Calculated properties

Task: estimate the r²SCAN+DMFT at 600 K result for O3-NaTiO2 [R-3m].
Answer: relative change in ρ at one-tenth of the assumed scattering rate 65 %

Task: estimate the r²SCAN+DMFT at 600 K result for the barium ruthenium oxide Ba₃Ru₄O₁₂ [Im3̄m] (double counting: following, bands: r2scan, kelvin: 600).
Answer: relative change in ρ at one-tenth of the assumed scattering rate 25 % and electronic thermal conductivity κ_e in the paramagnetic state at 600 K from DMFT 8.1 W/m·K

Task: estimate the r²SCAN+DMFT at 600 K with a fixed double counting result for Fe7Ni5 [Cmmm].
Answer: relative change in ρ at one-tenth of the assumed scattering rate 5 %, DMFT power factor in the paramagnetic state at 600 K 0.1 μW/(cm K²) and electronic thermal conductivity κ_e in the paramagnetic state at 600 K from DMFT 17.6 W/m·K